[r²SCAN] Ag2Pd3Mg (space group Cmmm): ε2 at 0.5 eV excluding the intraband (Drude) term = 21, ε2 at 0.75 eV excluding the intraband (Drude) term = 25, ε2 at 1 eV excluding the intraband (Drude) term = 26, ε2 at 1.25 eV excluding the intraband (Drude) term = 24, ε2 at 1.5 eV excluding the intraband (Drude) term = 22, ε2 at 2 eV excluding the intraband (Drude) term = 16
[PBEsol] BaMgPt2Al (space group I-4m2): frequency of the lowest Γ-point optical mode (negative values denote imaginary frequencies) = 84.43 1/cm, phonon-limited in-plane resistivity ρab at 300 K = 14.96 micro-ohm cm, 300 K lattice-scattering resistivity along c = 16.95 micro-ohm cm, electron-phonon interaction constant lambda = 0.307, electron MFP at 300 K = 9.986 nm
[r²SCAN+U] RbCuFeP2O8 (space group P21/c): avg. spin mag. moment per Cu (own + induced) = 1 Bohr magnetons, avg. spin mag. moment per Fe (own + induced) = 5 Bohr magnetons
[DD-RSH-CAM with spin-orbit coupling] BaPo (space group Fm-3m): calculated E_gap = 1.67 eV
[r²SCAN] ThFe2Si2 (space group I4/mmm): volume-specific absorption cross-section σ_abs/V of a small sphere in H₂O (400–700 nm) = 15 μm²/μm³, volume-specific absorption cross-section σ_abs/V of a small sphere in H₂O (700–1350 nm) = 5.2 μm²/μm³
[r²SCAN] Th5N4H8 (space group P-1), (001) facet: surface energy = 0.48 J m-2
[r²SCAN+rVV10] V3CrS8 (space group P-6m2): logarithmic derivative of the magnetic moment with respect to volume = 0.72, incompressibility K = 33.1 GPa
[HSE06] PaTbGe2O8 (space group I-4m2) (remark: 4f levels left out): calculated E_gap = 4.96 eV
[optB88-vdW] Ti (space group P6/mmm), +1% uniaxial strain along [0001], other dimensions held (remark: doubtful: the average over energy may be far from the value at the Fermi level itself, and can even change the other way): near-Fermi-level density of states (DOS, window half-width ≈ 0.2 eV) = 1.075 states/eV per atom
[r²SCAN+rVV10] VTiSe4 (space group C2/m): avg. Bader charge (Ti) = 1.68 e, avg. Bader charge (V) = 1.41 e, avg. Bader charge (Se) = -0.77 e
[HSE06] Ruddlesden-Popper Ba2ZrO4 (space group I4/mmm), interstitial H: (+/-) CTL above the VBM = 3.34 eV, (+/-) CTL below the CBM = 1.26 eV
[r²SCAN+U+rVV10 shifted to the HSE06 gap] VZrCl6 (space group P-31c): refractive index perpendicular to the c axis at 589 nm = 2.09, n (E ∥ c, λ = 589 nm) = 1.95
[PET-MAD-S 1.6 (machine-learned potential)] MoV2Si (space group Ama2): frequency of the lowest Γ-point optical mode (negative values denote imaginary frequencies) = 188.7 1/cm
[r²SCAN+U] Ruddlesden-Popper Cr2Sr3O7: volume = 12.3 Å³ per atom
[r²SCAN+rVV10] Ca2GeSe4 (space group Pnma): stiffness coefficient c44 = 18.2 GPa, stiffness coefficient c55 = 17.8 GPa, stiffness coefficient c66 = 13.3 GPa
[r²SCAN] PdSrBaO3 (space group C2/m): electron effective mass along b = 0.17 m_0, me* at 3° from the ab-plane normal = 7.2 m_0, me* at 3° from a = 10 m_0
[HSE06] NpMgO4 (space group Cmmm): calculated E_gap = 3.14 eV
[HSE12s] GaB3N3P (space group P3m1), (11-20) facet, 7.2 Å film: surface EA = 3.46 eV
[r²SCAN] LaMgAl (space group P-62m) (remark: metallic, and in good metals electrons carry most of the heat): B/G = 1.41, longitudinal elastic wave velocity (vl) = 4.93 km s⁻¹, shear-wave speed cs = 2.98 km s⁻¹, average speed of sound = 3.29 km s⁻¹, Debye temp. = 327 K, κL,min = 0.68 W m-1 K-1
[r²SCAN] Ir4CoV5 (space group P4/mmm): Co magnetic moment = 1.54 Bohr magnetons
[r²SCAN+rVV10] Y10B2Br15 (space group P-1): avg. Bader charge (Y) = 1.71 e, avg. Bader charge (B) = -2.67 e, avg. Bader charge (Br) = -0.78 e
[WC] Co4Zr3Hf3Sc4 (space group P-1) (remark: doubtful: it includes the strain energy of another functional's geometry): E_f = -0.24 eV atom⁻¹
[r²SCAN + SOC] C3H8N10O4 (space group P-1): VB spin splitting = 0.00 meV, valence-band spin-splitting coefficient α = 0.00 eV Å, spin splitting ΔCB = 0.00 meV, spin-splitting coefficient α for conduction electrons = 0.00 eV Å
[r²SCAN+rVV10] PON9 (space group P21/c), (001) facet: surface energy = 0.16 J m-2
[r²SCAN + SOC] Zn2SiS4 (space group I-42m), positive charge carriers (holes): (PF/τ)_max (300 K) = 19 ×10¹⁰ W/(m K² s), (PF/τ)_max (600 K) = 38 ×10¹⁰ W/(m K² s), (PF/τ)_max (900 K) = 47 ×10¹⁰ W/(m K² s)
[HSEsol] AlGa3NP3 (space group Pmm2): calculated E_gap = 1.35 eV
[HSE06] 6H-WCr2Ba3O9 (space group P63/mmc): maximum magnitude of the atomic-sphere moment μ(Cr) = 2.38 Bohr magnetons
[r²SCAN] RhPtMnHf (space group F-43m): near-Fermi-level density of states (DOS, window half-width ≈ 0.2 eV) = 0.641 states/eV per atom, mean Fermi speed = 5.241 10⁵ m/s, spin polarization P close to the Fermi level = -15.66 %, maximum spin magnetic moment on a single atom = 4.152 Bohr magnetons
[r²SCAN] SrMnRhGe2 (space group I-4m2): electronic density of states at the Fermi level N(EF) = 0.41 per eV per atom
[r²SCAN] MnFeRh4Ga2 (space group P4/mmm): reflectance at a wavelength of 450 nm = 51 %, reflectance at a wavelength of 550 nm = 51 %, reflectance at a wavelength of 633 nm = 52 %, reflectance at a wavelength of 650 nm = 53 %
[r²SCAN, from the Fermi surface] Be2Ta4C5 (space group P-3m1): ⟨ħω_p⟩ = 4.68 eV
[PET-MAD-S 1.6+D3(BJ) (machine-learned potential)] Ga6N5P (space group P31m): frequency of the lowest Γ-point optical mode (negative values denote imaginary frequencies) = 124.6 1/cm, κl,avg (300 K) = 74.06 W m-1 K-1, phonon thermal conductivity perpendicular to the c-axis at 300 K = 71.15 W m-1 K-1, κL along the c axis at 300 K = 79.86 W m-1 K-1, average lattice thermal conductivity of the isotopically pure crystal at 300 K = 81.06 W m-1 K-1